DFT results

monoclinic BaMoN3 (C2/m)
functional: DFT-HSE06
calculated E_gap: 1.24 eV

SrRuO4 (I41/amd)
functional: DFT-r2SCAN
magnetic moment per atom: 0.00 μB/atom

trigonal Rb2W3O9(TeO3) (P31c), at 600 kelvin
functional: DFT-r2SCAN
median free path ℓ of the phonons that carry heat: 1.9 nm
median velocity of the phonons responsible for heat conduction: 1.8 km/s
median phonon lifetime (heat-carrying modes): 1.1 ps

tetragonal BaAl2Te4 (P4/nbm)
functional: r2SCAN with spin–orbit coupling
Seebeck coefficient along a at zero doping and T = 900 K: -540 μV/K
Seebeck coefficient S_c of the undoped material at 900 K: -462 μV/K

Lu4Ir2AgAuC2 (I4/mmm), +2.25% shear strain between [100] and [001]
functional: MVS
electronic DOS in a window of about ±0.2 eV centered on the Fermi energy: 0.238 states/eV per atom

tetragonal W3Cr4 (I4/mmm)
functional: DFT-r2SCAN
W 5d orbital occupancy per atom: 4.9
barycentre of the filled part of the W 5d band referenced to the Fermi energy: -2.98 eV
Cr 3d orbital occupancy per atom: 5.1
barycentre of the filled part of the Cr 3d band referenced to the Fermi energy: -2.37 eV

V8N (P42/mnm), (110) surface, ending in V4N2 over V
functional: DFT-r2SCAN
work function Φ: 3.78 eV

triclinic TaMo4S10 (P1)
functional: r2SCAN+rVV10
monolayer strain on release from the crystal: 0.0 %
interlayer distance in the bulk crystal: 6.05 angstrom
d_min (interlayer, atom to atom): 3.48 angstrom

monoclinic Pb2O(OH)I (C2/m)
functional: DFT-HSE06
calculated direct gap E_g^dir: 2.89 eV
calculated band gap with SOC: 2.50 eV
calculated minimum direct band gap with spin-orbit coupling: 2.54 eV

Ag3GaAl3 (P63/m)
functional: DFT-r2SCAN
PDOS(E_F) of silver 4d orbitals per eV per atom of Ag: 0.074
PDOS(E_F) of gallium 4s orbitals per eV per atom of Ga: 0.26
PDOS(E_F) of gallium 4p orbitals per eV per atom of Ga: 0.25
PDOS(E_F) of aluminum 3p orbitals per eV per atom of Al: 0.24

orthorhombic Ba3In2TeO9 (Immm)
functional: DFT-HSE06
calculated E_gap: 1.96 eV

tetragonal Cu2ZnTiS4 (P-42m), P substituting for S (P_S)
functional: the study of a defect (r2SCAN, against HSE06's band edges)
defect formation energy for a midgap Fermi level, minimized over the allowed atomic chemical potentials: 2.56 eV

SrAu4ZnAl2 (R-3m)
functional: DFT-r2SCAN
maximum ρλ over the transport axes: 29.8 ×10⁻¹⁶ Ω m²

orthorhombic Sc3RuCu2 (Cmmm)
functional: DFT-r2SCAN
interband ε_2 at 0.5 eV: 82
interband ε_2 at 0.75 eV: 44
interband ε_2 at 1 eV: 22
interband ε_2 at 1.25 eV: 11
interband ε_2 at 1.5 eV: 7.6
interband ε_2 at 2 eV: 10

orthorhombic Sc4NiC2 (Cmcm)
functional: DFT-r2SCAN
ΔH_f: -0.47 eV per atom

orthorhombic Mg2GaSbN4 (Pmn21), Mg vacancy defect (Vac_Mg)
functional: DFT-HSE06
remark: further charges may be stable
(2+/-) defect level above the top of the valence band: 1.44 eV
(2+/-) defect level below the bottom of the conduction band: 1.20 eV
(-/2-) defect level above the top of the valence band: 1.79 eV
(-/2-) defect level below the bottom of the conduction band: 0.85 eV